DFT results

formula	symmetry	case	functional	result
MgLaNi$_{2}$P$_{2}$	P$\bar{3}$m1, trigonal	Zn incorporated on the Mg sublattice (ZnMg), on 1 of 4 sublattice sites	r2SCAN	density of states within about 0.4 eV of the Fermi energy 0.442 states/eV per atom
tetragonal tin(II) oxide	-	Sb incorporated on the Sn sublattice (SbSn), doped with 25% antimony	LDA (VWN)	density of states within about 0.4 eV of the Fermi energy 0.226 states/eV per atom
Y$_{2}$SnGe	Amm2, orthorhombic	1/1 SL	HISS	density of states within about 0.4 eV of the Fermi energy 0.399 states/eV per atom
Y$_{2}$CuLiC	P4/mmm, tetragonal	-	HSE06	density of states within about 0.4 eV of the Fermi energy 0.630 states/eV per atom; largest normal-mode wavenumber at the simulation cell's Brillouin-zone center 600.2 cm^-1